Fe₄Ni₇Cu [#2]
functional: r2SCAN meta-GGA
electrons per atom (filled shells, Fe 3d): 6.7
band centre from the Fermi level (filled shells, Fe 3d): -3.28 eV
electrons per atom (filled shells, Ni 3d): 8.8
band centre from the Fermi level (filled shells, Ni 3d): -2.32 eV
electrons per atom (filled shells, Cu 3d): 9.7
band centre from the Fermi level (filled shells, Cu 3d): -3.28 eV

CaInI₄ [#12]
functional: r2SCAN+rVV10
exfoliation energy: 11.8 meV/Å²
exfoliation energy: 66 meV/atom
exfoliation energy from a better stacking: 12.3 meV/Å²
layer states at Fermi level: 0.67 per eV per atom
layer work function: 5.02 eV

Fe₁₂O₁₃ [#1]
functional: r2SCAN+U
rms displacement along one axis at 298 K (Fe): 0.074 Å
rms displacement along one axis at 298 K (O): 0.077 Å

Al₅GaS₆ [#8]
functional: TASK
hole mass (harmonic mean over directions): 1.325 m_e

CaAlSiO₄F [#15], P atom occupying a Si lattice site, defect formation energy minimized over growth conditions
functional: r2SCAN with HSE06 band edges
formation energy with Fermi level in mid gap: 0.31 eV

yttrium orthocobaltite (YCoO₃) [#62], at T = 300 K
functional: r2SCAN+U
frequency below which heat is carried in 100 nm grains (50%): 108 cm-1
frequency below which heat is carried in 100 nm grains (90%): 299 cm-1

Ba₃In₂Ge₄(001) surface [#12], slab thickness = 17.4 Å
functional: DFT (PBEsol)
surface energy: 0.57 J/m²

Tl₃ZrSb₃S₈ [#166]
functional: r2SCAN+rVV10
shear modulus: 26.4 GPa
Young's modulus: 66.2 GPa
Poisson ratio: 0.25
density: 5.58 g/cm³
hydrostatic bulk modulus: 43.6 GPa
universal anisotropy index: 0.93

Ca₂Al₂O₅(010) covered by BeSe(110)
functional: r2SCAN+rVV10
work of separation: 1.67 J/m²
shortest distance across: 1.50 Å
interface dipole: 1.42 eV

CsHS₃ [#4]
functional: r2SCAN+SOC
calculated smallest direct gap: 2.242 eV

Sr(VO)₂(PO₄)₂ [#43]
functional: r2SCAN+U
gain of a spin spiral over the lowest collinear order: 0.0 meV per magnetic atom
angle from collinear of the spiral's nearest spins that turn: 0.00 °
twist of the spin spiral: 0 ° per nm

Ti₂TaCo₃ [#123]
functional: r2SCAN meta-GGA
elastic constant (C11): 292 GPa
elastic constant (C12): 115 GPa
elastic constant (C13): 129 GPa
elastic constant (C33): 279 GPa
elastic constant (C44): 92.1 GPa
elastic constant (C66): 86.3 GPa

Rb₂Au₂PuSe₄ [#12]
functional: r2SCAN+rVV10
nearest neighbours (Au–Se): 2.58 Å
nearest neighbours (Pu–Se): 2.87 Å
nearest neighbours (Rb–Se): 3.39 Å

BaMn(PO₄)₂(112̄) surface [#12]
functional: r2SCAN+U
surface ionization energy: 7.51 eV

ZrCoGa₅ [#123]
functional: r2SCAN meta-GGA
plasma frequency: 5.03 eV
rms Fermi velocity: 7.08 ×10⁵ m/s
resistivity times mean free path: 14.6 ×10⁻¹⁶ Ω m²
lowest plasma frequency: 3.21 eV
highest plasma frequency: 5.72 eV
resistivity times mean free path along best axis: 11.6 ×10⁻¹⁶ Ω m²

Ca₄P₆O₁₉ [#2]
functional: r2SCAN meta-GGA
nearest neighbours (P–O): 1.47 Å
nearest neighbours (Ca–O): 2.21 Å

Cu₂NiO₃(100) surface [#59], Cu₂NiO₃-terminated, with Cu₂NiO₃ beneath, from the bulk band edges
functional: HSE06 hybrid DFT
surface ionization energy: 5.64 eV

Pd₈Te [#139], dilute Mn dopant
functional: r2SCAN meta-GGA
remark: it replaces Te; with a chemical potential of -1.25 eV for the replaced atom
heat of solution from its element: -1.70 eV

Ca3Mg7Ga4 [C2/m]
functional: r2SCAN meta-GGA
permittivity at 633 nm (ε1): -8.4
permittivity at 633 nm (ε2): 19

amorphous Co73B22Sc5
functional: r2SCAN meta-GGA
remark: a learned potential made the glass
density: 7.80 g/cm³

C₂₈H₂₆Cl₆N₄Pt [#2]
functional: HSE06 hybrid DFT
calculated band gap: 3.21 eV

ScAlN₂(010) [wurtzite (10-10)] covered by CdO(100)
functional: r2SCAN+rVV10
work of separation: 1.74 J/m²
shortest distance across: 2.15 Å
interface dipole: 0.294 eV

Pd₉ZnBi₂ [#123]
functional: r2SCAN meta-GGA
colour CIELAB (L*): 85
colour CIELAB (a*): -2
colour CIELAB (b*): 2
colour CIELAB (C*): 3

Ti2SSe3 [Pm]
functional: r2SCAN+D3(BJ)
density of states within about 0.2 eV of the Fermi level: 0.186 states/eV per atom